According to r²SCAN with HSE06 band edges, interstitial H in Mo10Ag6O33 (P-1) (remark: further charges may be stable) has a ZPL energy for hole capture by the 0 charge state of 2.03 eV, a relaxation energy for hole capture in charge state 0 of 0.57 eV, an average phonon energy ⟨ħω⟩ for hole trapping at a defect of charge 0 of 79 meV, a ΔEb (classical, nonradiative hole capture, q = 0) of 0.94 eV, a luminescence band maximum for radiative capture of a hole by the defect with charge 0 of 1.46 eV and a luminescence band width at 300 K for capture of a hole by the defect with charge 0 of 0.52 eV.
According to r2SCAN, Sc5Sb3 (Pnma) has a 3d-projected local density of states at the Fermi level per eV per scandium atom of 0.85, a 5s-projected local density of states at the Fermi level per eV per antimony atom of 0.004 and a 5p-projected local density of states at the Fermi level per eV per antimony atom of 0.057.
At the r2SCAN level, layered TiLiO2 (remark: the magnetic order is undecided) shows a largest local moment of 0.65 μ_B, a saturation magnetization of 0.00 T, an absolute spin polarisation at the Fermi level of 0.00 % and an energy of the lowest non-ferromagnetic order relative to the ferromagnetic state of -4 meV per magnetic atom.
At the HSE06 level, Si-site Rh in alpha-Si3N4 (Wyck. 6c, x/a = 0.08, y/b = 0.51, z/c = 0) shows a trap level Et − Ev (0/+) of 1.51 eV, a trap depth Ec − Et (0/+) of 4.62 eV, a trap level Et − Ev (-/0) of 2.61 eV, a trap depth Ec − Et (-/0) of 3.52 eV, a trap level Et − Ev (2-/-) of 3.93 eV and a trap depth Ec − Et (2-/-) of 2.21 eV.
At the r²SCAN+D3(BJ) level, SeS2 (C2) (+1% uniaxial strain along [010]) shows a theoretical Eg of 1.71 eV.
At the r²SCAN+rVV10 level, Al2CaTe4 (P4/nbm) shows a convex hull distance ΔE_hull of 7 meV per atom, a crystal binding energy relative to isolated atoms of 3.74 eV/atom, a crystal density of 4.59 g/cm^3 and a DFT+SOC formation energy of -0.909 eV/atom.
At the r2SCAN level, W4V2Ta3 (P-3m1) shows a 5d-projected local density of states at the Fermi level per eV per tantalum atom of 0.71, a 3d-projected local density of states at the Fermi level per eV per vanadium atom of 0.97 and a 5d-projected local density of states at the Fermi level per eV per tungsten atom of 0.66.
At the SOGGA11-X level, Hg6MgTe7 (R3m) shows a theoretical lowest direct bandgap of 1.485 eV.
At the r²SCAN+U+rVV10 level, Fe2Sb2O5C2F14 (P1) shows a crystal density of 3.42 g/cm^3 and a decomposition energy (negative if stable) of 30 meV per atom.
According to r2SCAN, B3O3N (P63/m) has a shear modulus of 209 GPa and a Young's modulus of elasticity of 514 GPa.
According to the Wannier-Mott model (on r²SCAN's masses and permittivity), MgInGaSe4 (I-4) (remark: by the Wannier-Mott model) has a theoretical excitonic binding energy entering the optical bandgap of 0.05 eV.
According to r2SCAN, In2ScNaF6 (R3m) has a scandium 3d occupation number per atom of 1.0, a centre of gravity of the occupied Sc 3d states with respect to the top of the valence band of -4.80 eV, an indium 5s occupation number per atom of 1.8, a centre of gravity of the occupied In 5s states with respect to the top of the valence band of -1.23 eV, an indium 5p occupation number per atom of 0.5 and a centre of gravity of the occupied In 5p states with respect to the top of the valence band of -3.63 eV.